First-principles data

r²SCAN with HSE06 band edges run on Y2O2(O2) [C2/m, no. 12], Y-site vacancy (remark: further charges may be stable) finished: transition level above valence band (-2/-3) = 2.38 eV, transition level below conduction band (-2/-3) = 3.36 eV
GGA-PBEsol run on Ru2AlP [Cmcm, no. 63], (1 0 0)-oriented surface, 6.1 Å thick layer (remark: doubtful) finished: density of states within about 0.2 eV of the Fermi level = 0.665 states/eV per atom
HISS run on Ca4Ni [Pm-3m, no. 221] finished: lowest optical phonon at the zone centre (negative if imaginary) = 72.67 cm⁻¹
r²SCAN+rVV10 run on RbTlTe2Se4 [I-42m, no. 121] finished: volume = 31 Å³ per atom
r²SCAN run on ScCoSn3 [Cmmm, no. 65] finished: electrons per atom (filled shells, Sn 5p) = 2.8, band centre from the Fermi level (filled shells, Sn 5p) = -3.27 eV
r²SCAN+U shifted to the HSE06 gap run on Cs2CoNpO6 [I4/mmm] finished: refractive index at 589 nm (across c) = 2.70, refractive index at 589 nm (along c) = 2.00
r²SCAN+U run on MgInCrO4 [P4122] finished: energy above hull = 24 meV/atom, density = 5.34 g/cm³
r²SCAN+rVV10 run on BiMgO2F [P4mm], at 300 K finished: frequency below which heat is carried in 100 nm grains (50%) = 68 cm-1, frequency below which heat is carried in 100 nm grains (90%) = 398 cm-1
r²SCAN run on Ti2Pd6Cu [Fmmm, no. 69] finished: wavelength (dip in reflectance) = 620 nm, reflectance (dip in reflectance) = 56 %
r²SCAN+rVV10 with HSE06 band edges run on Pm-3m NbO(110) on Pn-3m Cu2O(110) (remark: this method failed a lab check: a barrier's change between two metals on one substrate) finished: electron barrier = 0.36 eV, hole barrier = 1.59 eV
r²SCAN+U run on LiCrSnF6 [P312, no. 149] finished: field gradient Vzz (Li) = -0.017 ×10²¹ V/m², field gradient's asymmetry (Li) = 0.00, quadrupole coupling size (Li) = 0.016 MHz, highest NQR line (Li) = 0.008 MHz, field gradient Vzz (Cr) = 0.31 ×10²¹ V/m², field gradient's asymmetry (Cr) = 0.00
r²SCAN run on Ta6Pt8Be15 [Fm-3m] finished: formation energy = -0.7 eV per atom